Computed values

Calculations on monoclinic AuCsO2 (C2/m) with SevenNet-l3i5+D3(BJ) (machine-learned potential) yield a lowest optical phonon at the zone centre (negative if imaginary) of 46.53 cm⁻¹.